S3SbSc4 [Pmm2, #25] was studied in DFT (r2SCAN), where its volume of the unit cell equals 160.8 Å³, its number of atoms in the cell equals 8 and its volume per atom equals 20.10 Å³.